compound, space group, method, result
Ru2ZrGa, P4/mmm, r2SCAN meta-GGA, quadrupole coupling size (Zr) 2.28 MHz; highest NQR line (Zr) 0.683 MHz; field gradient Vzz (Ga) 3.48 ×10²¹ V/m²; field gradient's asymmetry (Ga) 0.00; quadrupole coupling size (Ga) 14.4 MHz; highest NQR line (Ga) 7.19 MHz
RaAgAmS3, C2/m, r²SCAN+rVV10, "electrons per atom (filled shells, Ag 4d) 9.8; band centre from the Fermi level (filled shells, Ag 4d) -3.63 eV; electrons per atom (filled shells, Am 6d) 2.0; electrons per atom (filled shells, Am 5f) 6.4; band centre from the Fermi level (filled shells, Am 5f) -0.84 eV; electrons per atom (filled shells, S 3p) 4.9"